Calculated properties

Task: estimate the r2SCAN+rVV10 with HSE06 band edges result for a MoS$_{2}$(0001) [P6$_{3}$/mmc]/GaSe(0001) [P-6m2] stack.
Answer: valence band offset E$_{v}$(film) − E$_{v}$(substrate) -0.33 eV and conduction band offset E$_{c}$(film) − E$_{c}$(substrate) -0.66 eV

Q: What does MN12-SX give for orthorhombic AgAsO$_{4}$Sr [#63] (same cell size and shape as CaAgAsO$_{4}$)?
A: The calculated minimum direct band gap is 4.051 eV.